{"formula": "Y11MoF36 (yttrium molybdenum fluoride)", "sg": "P1", "xc": "DFT-r2SCAN", "cell volume (48 atoms) [Å³]": 550.1}
{"formula": "Cu-Ir-Al compound Cu3IrAl8", "sg": "Pm-3m", "xc": "DFT-r2SCAN", "unit cell volume (12 atoms) [Å³]": 192.8}
{"formula": "YCu3P2 (yttrium copper phosphide)", "sg": "P-3m1", "xc": "PET-MAD-S 1.6 (machine-learned potential)", "volume of the unit cell (6 atoms) [Å³]": 89.03, "volume per atom [Å³]": 14.84}
{"formula": "Ti2Hf3WC3", "sg": "P3m1", "xc": "HSE12s+SOC", "unit cell volume (Z = 1) [Å³]": 130.6}
{"formula": "R8 Sn", "xc": "PET-OMat-S (machine-learned potential)", "cell volume (hexagonal axes, 24 atoms) [Å³]": 773.3}
{"formula": "Zn5C2Te", "sg": "P-62m", "xc": "DFT-r2SCAN", "unit cell volume (Z = 1) [Å³]": 131.8}
{"formula": "Zr-Ag compound Zr2Ag", "sg": "I4/mmm", "xc": "DFT-PBEsol", "unit cell volume [Å³]": 123.4, "number of atoms in the cell": 6, "volume per atom [Å³]": 20.56}
{"formula": "BaPdH6 (barium palladium hydride)", "sg": "R-3m", "xc": "DFT-r2SCAN", "conventional cell volume (hexagonal axes) [Å³]": 286.2, "number of formula units Z": 3}
{"formula": "Ca-Os-Al compound CaOs2Al3", "sg": "P4/mmm", "xc": "HISS", "cell volume (Z = 1) [Å³]": 98.34}
{"formula": "ZrN (zirconium nitride)", "sg": "P63/mmc", "xc": "DFT-PBEsol", "volume of the unit cell (8 atoms) [Å³]": 94.32, "volume per atom [Å³]": 11.79}
{"formula": "Y2O2Se", "sg": "I4/mmm", "xc": "DFT-PBEsol", "volume of the unit cell [Å³]": 171.6, "number of formula units Z": 2, "volume per atom [Å³]": 17.16}
{"formula": "Bi2Mo3O12 (bismuth molybdenum oxide)", "sg": "P21/c", "xc": "DFT-PBEsol", "unit cell volume [Å³]": 944.5, "number of formula units Z": 4}